HfLa2O5 (space group Pnma, no. 62), at 300 kelvin by r2SCAN => median mean free path of heat-carrying phonons 59 nm, thermal-conductivity-weighted median phonon group velocity 2.5 km/s, median relaxation time of heat-carrying phonons 22 ps
SrNiPd2Ga4 (space group R-3m) by r2SCAN => worst-axis resistivity scaling figure of merit ρ0 × λ 41.7 ×10⁻¹⁶ Ω m²
InLiTe2 (space group P-4m2, no. 115) by HSE06, with r²SCAN's spin-orbit correction => calculated cell absorber Eg 1.44 eV [experiment: InLiTe2 (tetragonal, I-42d): band gap 1.5 eV (direct)]
Sc5Ge3S (space group P63/mcm, no. 193) by r2SCAN => S quadrupolar coupling magnitude 3.12 MHz, highest NQR transition frequency for S 1.56 MHz
CdP2(010) [Pna21]/GeAsSe(001) [Pnna] by r²SCAN+rVV10 => work of interfacial separation 0.334 J/m^2, shortest interfacial contact distance 2.91 Å, interface dipole potential step ΔV 0.242 eV
CaSnS2O8 (space group P-3m1, no. 164) by r2SCAN => energy above the ground-state hull 130 meV per atom, cohesive energy per atom 4.65 eV/atom, density 3.28 g/cm^3, ΔEf with SOC -1.820 eV/atom
CoNiTe2 (space group P-3m1, no. 164) by r2SCAN => density 8.32 g/cm^3, energy above the convex hull of competing phases 114 meV per atom, cohesive energy per atom 3.55 eV/atom, D(EF) 0.74 per eV per atom
C4H5N3BrCl (space group P-1) by r²SCAN+SOC => spin-splitting energy ΔE (VB) 0.00 meV, linear-in-k valence-band spin-splitting parameter 0.00 eV Å, magnitude of the conduction-band spin splitting 0.00 meV, conduction band spin splitting parameter αc 0.00 eV Å
Al3Ca2 (space group Fdd2, no. 43) by r2SCAN => elastic shear modulus 30.5 GPa, Young's modulus (Y) 75.1 GPa, Poisson's coefficient ν 0.23, density 2.19 g/cm^3, incompressibility K 46.6 GPa, universal anisotropy index (5G_V/GR + KV/KR − 6) 0.71
Ba2Cd2Au4ZnAg (space group C222) by HSE06 => volume 25.2 Å³/atom
IrFe3P2 (space group Pmc21, no. 26), iridium-193 Mössbauer spectra by r2SCAN => isomer shift at Ir nuclei with respect to a metallic Ir absorber -1.08 mm/s
CrAg2BaS4 (space group I222, no. 23) by r2SCAN => elastic shear modulus 15.6 GPa, Young's modulus (Y) 41.8 GPa, Poisson's coefficient ν 0.34, density 4.72 g/cm^3, incompressibility K 41.1 GPa, universal anisotropy index (5G_V/GR + KV/KR − 6) 0.43
MgB2(0001) [P6/mmm] on top of ZrO2(111) [Fm-3m] by r²SCAN+rVV10 with HSE06 band edges (remark: this method failed a lab check: a barrier's change between two metals on one substrate) => electron injection barrier 1.22 eV, hole injection barrier 3.77 eV
amorphous Hf/Ti-doped Ta2O5 (11 cation % Hf and 6 cation % Ti) by r²SCAN+rVV10 (remark: a learned potential made the glass; this method failed its lab check; its conductivities tend to be low) => κAF(100 K) 0.354 W/(m K), κAF(150 K) 0.475 W/(m K), κAF(200 K) 0.563 W/(m K), κAF(250 K) 0.627 W/(m K), κAF(400 K) 0.739 W/(m K), κAF(500 K) 0.776 W/(m K)
Co4ErB (space group P6/mmm, no. 191) by r2SCAN => formation energy -0.25 eV/atom
La2MgNi4Ge3 (space group P-4m2) by r2SCAN => occupation n_4s per Ge atom 1.4, centre of gravity of the occupied Ge 4s states with respect to the Fermi energy -8.89 eV, occupation n_4p per Ge atom 3.2, centre of gravity of the occupied Ge 4p states with respect to the Fermi energy -3.04 eV